Calculated properties

formula; space group; case; theory; remark; result; measured
Cs2KInF6; Fm-3m; on the lattice of Cs2KNiF6; HSE06+BSE; -; "binding energy of the first direct exciton 2.003 eV; first bright exciton energy EX 6.862 eV; refractive index at λ = 589 nm from the Bethe–Salpeter equation 1.600"; -
SrPdIn; Pnma; -; DFT (r2SCAN); -; "G-modulus 23.3 GPa; Young's modulus E 61.6 GPa; Poisson's ratio σ 0.32; calculated density 6.86 g/cc; bulk modulus (K) 57.7 GPa; AU 0.42"; -
tetragonal Co2FePd; No. 129; -; DFT (r2SCAN); -; average volume per atom 12 Å^3/atom; -
rhombohedral TiMoC; No. 160; (11-20) surface, 6.0 Å film; DFT (PBEsol); -; D(E) averaged from about 0.2 eV below to about 0.2 eV above EF 0.938 states/eV per atom; -
monoclinic NaTlFeBr5; No. 15; -; r2SCAN+U+rVV10; -; "DOS effective mass md* of the conduction band 11 m0; conduction band effective density of states Nc at 300 K 9.6e+20 per cm³; E(next same-spin CB) − E(lowest CB) 0.01 eV; hole effective mass mh* 13 m0; density-of-states mass md* for holes 10 m0; Nv at 300 K 8.3e+20 per cm³"; -
triclinic Ca3AgC; No. 2; -; DFT (r2SCAN); -; "ωp 2.56 eV; √⟨v_F²⟩ 3.17 ×10⁵ m/s; ρ0λ product 26.3 ×10⁻¹⁶ Ω m²; minimum plasma energy ħω_p 1.90 eV; plasma frequency along the direction where it is highest 3.02 eV; ρ × λ (best axis) 18.8 ×10⁻¹⁶ Ω m²"; -
hexagonal Li5Ni3N3; No. 189; -; DFT (r2SCAN); -; average volume per atom 11 Å^3/atom; -
orthorhombic CuMnPdO4; No. 74; -; r2SCAN+U shifted to the HSE06 gap; -; "long-wavelength refractive index 3.67; ε_inf 13.5; refractive index at 589 nm 3.75; long-wavelength birefringence 0.646; 589 nm birefringence 1.601; energy at which direct absorption first reaches 1 per micrometre 1.18 eV"; -
orthorhombic Pd3Pb3Bi4; No. 69; (102) surface; r2SCAN+rVV10; -; vacuum work function 4.1 eV; -
AuTeCl7; P-1; -; r2SCAN+rVV10 shifted to the HSE06 gap; -; "energy at which direct absorption first reaches 1 per micrometre 2.87 eV; calculated absorption onset energy minus bandgap 0.25 eV; energy at which direct absorption first reaches 10 per micrometre 3.54 eV; 589 nm absorption coefficient due to k-conserving transitions 0.00 per μm; ideal PCE at 0.5 μm absorber thickness (direct transitions only) 5.5 %"; -
monoclinic NiBSe3; No. 12; at 300 K; r2SCAN+rVV10; -; "cubic anharmonicity of the forces at classical thermal amplitudes as a percentage of the harmonic term 15; percent 4-phonon contribution to τ⁻¹ of heat-carrying phonons 3; coherence contribution to lattice thermal conductivity in percent 0.00"; -
triclinic C26H16N6; No. 2; -; r2SCAN+rVV10; -; bulk modulus K 12 GPa; -
hexagonal Hf4SnC2As; No. 187; -; MACE-MPA-0 (machine-learned potential); -; lowest ω_opt(Γ) (< 0 if imaginary) 59.03 1/cm; -
triclinic CuAl3Se5; No. 1; -; DFT (r2SCAN); -; "convex hull distance ΔE_hull 2 meV per atom; atomization energy per atom 3.93 eV atom⁻¹; calculated density 4.25 g/cc"; -
monoclinic YIn2ScN4; No. 6; -; DFT (r2SCAN); -; electron band mass 0.17 m0; -
triclinic Se2S; No. 1; -; r2SCAN + SOC; The undoped crystal's own electrons and holes change the coefficient by 10 μV/K or more up to 10¹⁸ per cm³ at 900 K, and the second set's often at heavier doping and lower temperature too. Those values hang on the gap, and on giving electrons and holes the same relaxation time. r2SCAN usually makes a gap too narrow. HSE06 gives these bands a gap of 1.95 eV; carrier concentration n = p in the undoped material at 900 K 5.4e+16 per cm³; -
rhombohedral KLi2ScI6; No. 146; -; r2SCAN+rVV10; -; heat of formation -1.4 eV atom⁻¹; -
rhombohedral CuScOS; No. 166; -; DFT (r2SCAN); -; electron band mass 1.40 m0; -
infinite-layer CaCuO2; -; (112) surface, terminated by half a layer of O over CaCu; DFT (r2SCAN); -; outward relaxation of surface O atoms relative to the slab center -0.28 Å; -
Nb2IrGa; Pmmm; -; DFT (r2SCAN); -; "G-modulus 89.0 GPa; Young's modulus E 234 GPa; Poisson's ratio σ 0.32; calculated density 11.6 g/cc; bulk modulus (K) 212 GPa; AU 2.0"; -
SrCa3O4; Pm-3m; Fe on Ca's site; hybrid DFT (HSE06); -; "(+2/+1) double donor level above the valence band 0.28 eV; (+2/+1) double donor level below the conduction band 4.75 eV; (+1/0) donor level above the valence band 2.25 eV; (+1/0) donor level below the conduction band 2.77 eV; (0/−1) acceptor level above the valence band 4.31 eV; (0/−1) acceptor level below the conduction band 0.71 eV"; -
orthorhombic LaCo2Al5; No. 71; -; DFT (r2SCAN); -; "real dielectric function ε1(633 nm) 2.4; ε″(633 nm) 16"; -
Ni11O12; P3112; temperature: 300; r2SCAN+U; -; "r2SCAN+U BTE 4ph share of heat-carrying phonon scattering at T = 300 K 3.2 %; mean free path at which the normalized cumulative κph reaches 0.5 at 300 K in r²SCAN+U BTE calculations 41.9 nm"; -
cubic Mn4CuS8; No. 216; -; DFT (r2SCAN); not the ground state; magnetization M 1.0 μ_B/atom; -
Ag2ICl; I-42d; -; r2SCAN+rVV10; -; "nearest-neighbour Ag–Cl distance 2.59 Å; nearest-neighbour Ag–I distance 2.81 Å"; -
tetragonal SrCaCr2O8; No. 119; -; DFT (r2SCAN); -; "ratio of bulk modulus to shear modulus 2.89; longitudinal wave velocity 5.55 km/s; shear-wave speed cs 2.70 km/s; average acoustic velocity 3.03 km/s; θD 370 K; amorphous limit of the lattice thermal conductivity 1.0 W m-1 K-1"; -
tetragonal MgZn2MoN4; No. 121; -; DFT (r2SCAN); -; average volume per atom 12 Å^3/atom; -
orthorhombic NiInZrSe3; No. 63; -; DFT (r2SCAN); -; calculated E_gap 0.0 eV; -
RbKMgSnS4; I222; (110) surface; DFT (r2SCAN); may be polar; surface energy γ 1.0 J m⁻²; -
hexagonal gallium(II) selenide (GaSe); No. 187; -; r2SCAN+rVV10; -; "convex hull distance ΔE_hull 0.0 meV per atom; atomization energy per atom 3.54 eV atom⁻¹; calculated density 5.04 g/cc"; GaSe (hexagonal, layered): density = 5.03 g/cm³
rhombohedral Na3CaMg3AlF14; No. 166; hole carriers; HSE06 + SOC; The holes are so heavy that they may hop rather than move in bands, which the calculation assumes; "thermoelectric power (TEP) at 300 K with doping of 1e+18 per cubic centimetre 797 uV/K; thermoelectric power (TEP) at 300 K with doping of 1e+19 per cubic centimetre 599 uV/K; thermoelectric power (TEP) at 300 K with doping of 1e+20 per cubic centimetre 400 uV/K; thermoelectric power (TEP) at 300 K with doping of 1e+21 per cubic centimetre 202 uV/K"; -
tetragonal Ba2NbO4; No. 139; -; PBEsol+DMFT at 600 K; -; magnetic-ion share of the DMFT DOS at the gap edge where that share is smaller (0 if gapless or if a wide band sets the gap) 0.00 %; -